Computed values

r²SCAN run on ZnRh₃Mg₃ [Cmmm, orthorhombic] finished: bulk modulus B = 101 GPa